Task: estimate the r²SCAN result for Mn2FeRh3 (P4/mmm).
Answer: interband ε2 (0.5 eV) 69, interband ε2 (0.75 eV) 26, interband ε2 (1 eV) 18, interband ε2 (1.25 eV) 21, interband ε2 (1.5 eV) 27 and interband ε2 (2 eV) 26

Task: estimate the r²SCAN result for La2MgRh4P3 (P-4m2).
Answer: interband ε2 (3 eV) 15 and interband ε2 (5 eV) 8.2

Q: What does r²SCAN give for ordered NiSn0.5Ge0.5 (Pbcm)?
A: The interband ε2 (0.5 eV) is 75, the interband ε2 (0.75 eV) is 35, the interband ε2 (1 eV) is 22, the interband ε2 (1.25 eV) is 18, the interband ε2 (1.5 eV) is 15 and the interband ε2 (2 eV) is 17.

Q: What does r2SCAN+rVV10 give for Ni5SbSe2 (I4/mmm)?
A: The interband ε2 (0.5 eV) is 30, the interband ε2 (0.75 eV) is 32, the interband ε2 (1 eV) is 29, the interband ε2 (1.25 eV) is 26, the interband ε2 (1.5 eV) is 27 and the interband ε2 (2 eV) is 18.

Task: estimate the r²SCAN result for Sc2CuZn (Fm-3m).
Answer: interband ε2 (3 eV) 9.7 and interband ε2 (5 eV) 8.9

Q: What does r²SCAN give for Ba3Au4Ge2 (C2/m)?
A: The interband ε2 (3 eV) is 3.9 and the interband ε2 (5 eV) is 7.2.

Q: What does r²SCAN give for Nb2RhPt6 (C2/m)?
A: The interband ε2 (0.5 eV) is 77, the interband ε2 (0.75 eV) is 66, the interband ε2 (1 eV) is 56, the interband ε2 (1.25 eV) is 58, the interband ε2 (1.5 eV) is 43 and the interband ε2 (2 eV) is 32.